Compound & Symmetry & Functional & Unit cell volume (Z = 2) [Å³] \\
\hline
BiInNa & P4/nmm & r2SCAN+rVV10 & 200.1 \\